Calculations on tetragonal Ti6NiRh in #139 with r²SCAN yield a computed band gap of 0.0 eV.

With CHGNet 0.3.0+D3(BJ) (machine-learned potential), we obtain for hexagonal YAuO2 in #194 (+1% (0001) biaxial strain) a volume of 17 Å³ per atom.

With r2SCAN+rVV10, we obtain for triclinic C16H28Cu4I4N4O2S2 in #2 a bulk over shear modulus of 2.23, a longitudinal sound speed of 2.90 km/s, a transverse sound speed of 1.53 km/s, a mean sound speed of 1.72 km/s, a Debye temperature of 224 K and a minimum lattice thermal conductivity of 0.64 W/(m K).

Calculations on hexagonal ZrRhGe in #189 with r²SCAN yield a permittivity at 633 nm (ε1) of 8.2 and a permittivity at 633 nm (ε2) of 20.

Calculations on orthorhombic GeSe (100) with a tetragonal Sn (110) overlayer with r2SCAN+rVV10 yield a shortest distance across of 3.05 Å and an interface dipole of 0.05 eV.

Calculations on Zn2CdO3 in Cmc21 with r²SCAN yield an elastic Debye temperature of 322.9 K.

With r²SCAN, we obtain for cubic LaYPdCu in #216 a plasma frequency of 4.70 eV, a rms Fermi velocity of 5.03 ×10⁵ m/s and a resistivity times mean free path of 11.9 ×10⁻¹⁶ Ω m².

With r²SCAN, we obtain for a neutral Cu vacancy in Cu2HfTe3 in C2/m (site 4i at 0.29 0 0.58, Cu-rich) a unrelaxed formation energy of 0.02 eV.

Calculations on the (110) cubic Li2PtIn surface in #216 with GGA-PBEsol yield a surface energy of 1.0 J/m².

With r²SCAN, we obtain for tetragonal FeCo2Ni in #123 a unscreened plasma energy of free electrons of 7.10 eV, a least unscreened plasma energy over polarisations of 6.91 eV, a lowest plasmon of 11.82 eV, a plasmonic quality −ε1/ε2 at 633 nm of 0.33, a sunlight absorbed by an opaque piece of 33 % and a daylight through a 10 nm film of 21 %.

With r²SCAN, we obtain for cubic ZrRu2In in #225 a density of states within about 0.2 eV of the Fermi level of 0.994 states/eV per atom, a mean Fermi velocity of 3.089 10⁵ m/s, a Drude plasma energy (mean over directions) of 4.288 eV and a resistivity times mean free path, ρλ (mean over directions) of 10.02 10⁻¹⁶ Ω m².

Calculations on trigonal ScGaN2 in #156 with GGA-PBEsol yield a computed smallest direct gap of 2.273 eV.

With HSE06+BSE, we obtain for cubic CaF2 in #225 (uniaxial ε_[110] = +2%, ε_⊥ = 0) a binding energy of the lowest direct exciton of 1.321 eV, an energy of the lowest bright exciton of 8.202 eV and a refractive index at 589 nm with excitons of 1.570. In experiments on unstrained CaF2 (Fm-3m), the exciton binding energy is 1 eV (single crystal, from exciton peak to conduction band bottom, spectra accuracy about 0.6 eV, X-ray emission/quantum yield spectra). In experiments on unstrained CaF2 (fluorite, Fm-3m), the refractive index is 1.43 (at 1000 nm).

Calculations on orthorhombic MgZnGe in #62 with HSE yield a computed band gap of 0.0 eV.

With r2SCAN+U+rVV10, we obtain for V3O7 in Pmmn an electron density of states mass of 11 m_e, an effective density of conduction states at 300 K of 9e+20 per cm³, a distance to the next conduction band of its spin of 0.00 eV, a distance to the conduction bottom of the other spin of 0.02 eV, a hole mass of 8.9 m_e and a hole density of states mass of 14 m_e.

With r²SCAN, we obtain for the (010) orthorhombic LiZnPO4 surface in #33 (outermost layer O, subsurface LiZnPO2, from the bulk band edges) a surface ionization energy of 7.8 eV.

With r²SCAN, we obtain for orthorhombic RbKAuP in #40 a volume of 30 Å³ per atom.

Calculations on MgAgHf2Zr2Pd2 in P4mm (1 + 1 superlattice) with r²SCAN yield a density of states within about 0.4 eV of the Fermi level of 0.507 states/eV per atom.

With r2SCAN with HSE06 band edges, we obtain for Mg_Al in kyanite (Al2SiO5) in #2 (2i Wyckoff site with reduced coordinates (0.45, 0.7, 0.7)) (remark: further charges may be stable) a unpaired electrons (charge 0) of 1 and a unpaired electrons (charge -1) of 0.00.

With r2SCAN shifted to the HSE06 gap, we obtain for tetragonal LiAcNH in #129 a computed onset above band gap of 0.56 eV, an onset of direct absorption at 10 per μm of 3.28 eV, a direct absorption at 589 nm of 2.4 per μm and an efficiency of an ideal solar cell 0.5 μm thick by direct absorption of 15.3 %.

Calculations on tetragonal CrCu2Pd in #123 with MACE-MPA-0 (machine-learned potential) yield a lowest optical phonon at the zone centre (negative if imaginary) of 135.6 cm⁻¹.

Calculations on F-43m AlSb(110) on I-42d CuGaTe2(110) with r2SCAN+rVV10 yield a work of separation of 1.23 J/m², a shortest distance across of 2.52 Å and an interface dipole of 0.00 eV.

With r²SCAN, we obtain for orthorhombic HfPd2 in #63 an absorption of a small sphere in water (400 to 700 nm) of 12 μm²/μm³ and an absorption of a small sphere in water (700 to 1350 nm) of 6.4 μm²/μm³.

Calculations on Cr_Ti in amorphous O0.6667Ti0.3333 (⟨…⟩ over sites) with HSE (remark: this method failed its lab check; a learned potential made the glass; the carrier often lies away from the defect) yield a transition level above valence band (-1/-2) of 3.69 eV and a transition level below conduction band (-1/-2) of 0.55 eV.